According to r2SCAN+rVV10, hexagonal Br$_3$GeLi (P6$_3$, #173) has a density of 3.94 g/cm³, an energy above competing phases of 30 meV/atom and a cohesive energy of 3.03 eV/atom.
At the r2SCAN+U level, monoclinic O$_{10}$P$_2$PbV$_2$ (P2$_1$/c, #14) shows a density of 4.66 g/cm³ and an energy above competing phases of -3 meV/atom.
According to r2SCAN+rVV10, tetragonal ordered Rb0.5Li0.5Cl (P4/nmm, No. 129) has a density of 2.68 g/cm³, an energy above competing phases of 0 meV/atom and a cohesive energy of 3.47 eV/atom.
According to r2SCAN+rVV10, Li2Mn5As4 (I-42m) has a density of 4.62 g/cm³, an energy above competing phases of 11 meV/atom and a cohesive energy of 3.54 eV/atom.
At the r2SCAN+rVV10 level, monoclinic Ba$_2$CoSe$_4$ (P2/m, #10) shows a density of 4.84 g/cm³, an energy above competing phases of 156 meV/atom and a cohesive energy of 4.26 eV/atom.
At the DFT-PBE level, AuCu3-type LuPd$_3$ shows a density of 12.00 g/cm³, an energy above competing phases of -181 meV/atom, a cohesive energy of 4.71 eV/atom and a states at Fermi level of 0.60 per eV per atom.
At the r2SCAN+rVV10 level, tetragonal As$_4$K$_4$Mn$_2$Ti (P-42c, #112) shows a density of 3.53 g/cm³ and a cohesive energy of 3.19 eV/atom.
According to r2SCAN+rVV10, orthorhombic AgScSe$_2$ (P2$_1$2$_1$2$_1$, #19) has a density of 5.88 g/cm³, an energy above competing phases of 22 meV/atom and a cohesive energy of 4.46 eV/atom. In the lab, it shows a density of 5.33 g/cm³ (orthorhombic, AgErSe2 type, X-ray density).
According to r2SCAN+rVV10, tetragonal Cl$_8$SnSr$_3$ (I4/mmm, #139) has a density of 3.32 g/cm³, an energy above competing phases of 23 meV/atom and a cohesive energy of 4.13 eV/atom.
At the DFT-PBEsol level, diamond (C) (biaxially strained by -0.8% in the (001) plane) shows a density of 3.613 g/cm³, a mean distance to the nearest neighbour of 1.531 Å, a shortest distance from C to its first shell of neighbours of 1.531 Å, a longest distance from C to its first shell of neighbours of 1.531 Å and a strain normal to the (001) plane of 0.212 %. Experimentally, unstrained C (diamond, Fd-3m) has a density of 3.52 g/cm³ (CVD).
At the DFT-PBE level, trigonal AlGaNi$_2$Sn (P3m1, #156) shows a density of 7.17 g/cm³, an energy above competing phases of 65 meV/atom, a cohesive energy of 4.11 eV/atom and a states at Fermi level of 0.24 per eV per atom.
At the DFT-r2SCAN level, KNaO (P-62m) shows a density of 2.71 g/cm³, an energy above competing phases of 64 meV/atom and a cohesive energy of 2.79 eV/atom.